Pt2MnAl [P4/mmm, No. 123]; DFT (r2SCAN); unit cell volume (Z = 1) 58.04 Å³; volume per atom 14.51 Å³
C14H18Cl2HgN2 [P-4b2, No. 117]; r²SCAN+rVV10; unit cell volume (Z = 2) 757.8 Å³; volume per atom 10.24 Å³